First-principles data

At the r2SCAN level, K2AgCuTe2 [P-6m2, no. 187] shows a unit-cell volume of 182.7 Å³ and a number of formula units Z of 1.

According to r²SCAN+rVV10, Rb3Np3SnS8 [R-3m] has a unit-cell volume (hexagonal axes) of 1329 Å³ and a number of atoms in the cell of 45.

At the SCAN level, CaZrIn3Sn3 [P4mm] shows a unit-cell volume of 193.5 Å³ and a number of atoms in the cell of 8.

According to rev-vdW-DF2, CoI2 [R-3m, no. 166] has a unit-cell volume (hexagonal axes) of 239.9 Å³ and a number of formula units Z of 3.

At the r²SCAN+rVV10 level, YPtI [R-3m, no. 166] shows a unit-cell volume (hexagonal axes, 18 atoms) of 525.6 Å³.

According to r²SCAN+rVV10, NaSbTe2 [R-3m] has a unit-cell volume (hexagonal axes, 12 atoms) of 373.7 Å³ and a volume per atom of 31.14 Å³.

At the r²SCAN+rVV10 level, RuNF2 [Pmma, no. 51] shows a unit-cell volume of 115.2 Å³, a number of atoms in the cell of 8 and a volume per atom of 14.40 Å³.

At the PBEsol level, CaZn2As2 [P-3m1, no. 164] shows a unit-cell volume (Z = 1) of 102.0 Å³.

According to r2SCAN, AgZn2Al2 [R-3m, no. 166] has a unit-cell volume (hexagonal axes, Z = 3) of 233.6 Å³.

At the HSE06 level, Al2Cr4O9 [P-3c1] shows a unit-cell volume of 276.6 Å³ and a number of atoms in the cell of 30.

At the MACE-MPA-0 (machine-learned potential) level, Sc2AsSb [R-3m] shows a unit-cell volume (hexagonal axes) of 276.0 Å³ and a number of atoms in the cell of 12.

At the LDA level, NaLi2SeCl [I4mm, no. 107] shows a unit-cell volume of 204.8 Å³ and a number of formula units Z of 2.

According to HISS+SOC, La6LuScO2 [Fm-3m, no. 225] has a unit-cell volume (Z = 4) of 1110 Å³.

According to PBE, HoCrP2 [P4/nmm, no. 129] has a unit-cell volume of 133.5 Å³ and a number of atoms in the cell of 8.

According to r2SCAN, orthorhombic AgCNS [Pnnm] has a unit-cell volume (Z = 4) of 323.8 Å³.

At the rigid-ion Morse (force field) level, ZrTi3O8 [P1, no. 1] (remark: doubtful) shows a unit-cell volume of 146.4 Å³, a number of formula units Z of 1 and a volume per atom of 12.20 Å³.

At the CHGNet 0.3.0 (machine-learned potential) level, scheelite-type CaMoO4 [I41/a] shows a unit-cell volume of 326.5 Å³ and a number of formula units Z of 4.

At the r2SCAN level, LaRhSn [C2/m, no. 12] shows a unit-cell volume of 293.5 Å³, a number of atoms in the cell of 12 and a volume per atom of 24.46 Å³.

According to PBEsol, VMo4GeSi2 [I4/mcm, no. 140] has a unit-cell volume of 448.3 Å³ and a number of atoms in the cell of 32.

At the LDA level, CaPt2Sn [P4/mmm, no. 123] shows a unit-cell volume of 72.77 Å³ and a number of atoms in the cell of 4.

At the r²SCAN+rVV10 level, Ag3ThI8 [R-3m, no. 166] shows a unit-cell volume (hexagonal axes, 36 atoms) of 1309 Å³ and a volume per atom of 36.37 Å³.

At the r2SCAN level, Ba3SrMg2S6 [Cm] shows a unit-cell volume of 659.6 Å³ and a number of atoms in the cell of 24.

At the r2SCAN level, CuGeAs2 [I-42d] shows a unit-cell volume of 339.9 Å³, a number of formula units Z of 4 and a volume per atom of 21.25 Å³.

According to r²SCAN+rVV10, KAg4As2 [R-3m] has a unit-cell volume (hexagonal axes) of 457.0 Å³, a number of formula units Z of 3 and a volume per atom of 21.76 Å³.

According to r²SCAN+U, Na3Y3MoO8 [C2/m, no. 12] has a unit-cell volume (30 atoms) of 424.2 Å³.

At the r2SCAN level, WC-type WN shows a unit-cell volume of 20.50 Å³ and a number of atoms in the cell of 2.

At the r2SCAN level, Mo3Fe2CuN [Fd-3m, no. 227] shows a unit-cell volume of 1387 Å³ and a number of atoms in the cell of 112.

At the PBEsol level, Cr3MnGaAl [P4mm, no. 99] shows a unit-cell volume (6 atoms) of 71.92 Å³.

According to HSE03, Ti2TaCN2 [Imm2, no. 44] has a unit-cell volume (Z = 2) of 119.9 Å³ and a volume per atom of 9.988 Å³.

At the r2SCAN level, Sc2CSb [P6_3/mmc, no. 194] shows a unit-cell volume of 144.0 Å³ and a number of formula units Z of 2.

According to r²SCAN+rVV10, BiAs [Fm-3m] has a unit-cell volume of 212.0 Å³ and a number of atoms in the cell of 8.

At the r²SCAN+rVV10 level, NaGaTe2 [I-42d, no. 122] shows a unit-cell volume (Z = 4) of 526.1 Å³.